Simulation summary

With r2SCAN, we obtain for the (001) surface of wilkmanite (Ni3Se4) in C2/m (ending in Se over Ni) a surface energy per unit area of 0.29 J/m2.